DFT results

Compound & Symmetry & Case & Method & Heat of solution of Sc [eV] & Heat of solution of Sc at saturation [eV] & Change of volume by one atom of Sc [Å³] \\
\hline
A15 Nb3Ge & Pm-3n & dilute Sc solute & r²SCAN & 0.06 & 0.70 & 6.2 \\